{"formula": "IrO6Sr3", "sg": "R-3", "case": "migration of the Sr vacancy, ion charge: 2, path: the easiest that leads in all three directions", "xc": "r2SCAN on a learned potential's paths", "energy barrier for 3D migration [eV]": 1.28}
{"formula": "Ba5FSb3", "sg": "I4/mcm", "case": "Ba diffusing interstitially, ion charge: 2, path: the easiest that leads in all three directions", "xc": "r2SCAN+rVV10 on a learned potential's paths", "energy barrier for 3D migration [eV]": 0.22}